Calculations on BeZnSi2Sb4 [I-4] with optB88-vdW yield a formation energy of 0.06 eV per atom.
Calculations on Hf2WAl2Ga [C2/m] with N12 yield a density of states within about 0.4 eV of the Fermi level of 0.603 states/eV per atom and an energy of mixing from Hf2WAl3 and Hf2WGa3 in the R-3m structure of -5.124 meV/atom.
With r2SCAN, we obtain for La2Au3ZnGa4 [P-4m2] a states at the Fermi level per eV per atom of its element (La 5d) of 0.75, a states at the Fermi level per eV per atom of its element (La 4f) of 0.097, a states at the Fermi level per eV per atom of its element (Au 5d) of 0.095, a states at the Fermi level per eV per atom of its element (Zn 3d) of 0.011, a states at the Fermi level per eV per atom of its element (Ga 4s) of 0.038 and a states at the Fermi level per eV per atom of its element (Ga 4p) of 0.38.
Calculations on ZrCuSi [Pnma] with r2SCAN yield a formation energy of -0.71 eV per atom.
With SevenNet-l3i5 (machine-learned potential), we obtain for MgLuAlO4 [R3m] a bulk modulus of 155 GPa.
Calculations on TaMn3Pt12 [P4/mmm] with r2SCAN yield a states at the Fermi level per eV per atom of its element (Ta 5d) of 0.34, a states at the Fermi level per eV per atom of its element (Mn 3d) of 0.19 and a states at the Fermi level per eV per atom of its element (Pt 5d) of 0.68.
With r2SCAN, we obtain for Sc6MnAl2 [P-62m] a mean Bader basin volume (Sc) of 14.7 Å³, a mean Bader basin volume (Mn) of 35.7 Å³ and a mean Bader basin volume (Al) of 35.6 Å³.
Calculations on BaZrN2 [P4/nmm] (at a temperature of 300 K) with r2SCAN yield a frequency below which heat is carried in 100 nm grains (50%) of 115 cm-1 and a frequency below which heat is carried in 100 nm grains (90%) of 476 cm-1.
With r2SCAN, we obtain for TaRh4In3 [P4/mmm] a mean Bader charge (Ta) of 1.35 e, a mean Bader charge (Rh) of -0.82 e and a mean Bader charge (In) of 0.64 e.
Calculations on Zr9VO20 [P1] with HSE06 yield a Young's modulus in HSE06 of 174 GPa, a shear modulus in HSE06 of 66 GPa and a bulk modulus of 153 GPa.
Calculations on Nb3Au [Pm-3n] with rVV10 yield a net magnetic moment of 0.00 μB per atom.
With r2SCAN with HSE06 band edges, we obtain for H_i in α-NaFeO2-type SrHfN2 [R-3m] (at the allowed chemical potentials that minimize its formation energy) a formation energy with Fermi level at valence band top (charge +1) of 0.01 eV, a formation energy with Fermi level at valence band top (charge 0) of 1.20 eV and a formation energy with Fermi level at valence band top (charge -1) of 3.00 eV.
With HSE06, we obtain for CePaO4 [R-3m] a calculated band gap of 2.19 eV.
Calculations on Rb2PaCl6 [P-3m1] with r2SCAN+rVV10 yield a mean electron effective mass of 8.60 electron masses.
With r2SCAN+rVV10, we obtain for InSn2Se3 [Immm] an electrons per atom (filled shells, In 5s) of 1.5, a band centre from the Fermi level (filled shells, In 5s) of -4.40 eV, an electrons per atom (filled shells, In 5p) of 1.4, an electrons per atom (filled shells, Sn 5s) of 1.9, a band centre from the Fermi level (filled shells, Sn 5s) of -6.22 eV and an electrons per atom (filled shells, Sn 5p) of 1.8.
Calculations on Cu2CdSiS2Te2 [C2] (uniaxial strain ε = +2% along [001]) with PBEsol yield a volume of 22.7 Å³ per atom.